Calculated properties

Li4MnNi3O8 [R-3m, no. 166]
functional: r²SCAN
highest spin moment of any atom: 2.860 μ_B

Cu3MnRhO5 [P2/m, no. 10]
functional: PBE+U
highest spin moment of any atom: 4.200 μ_B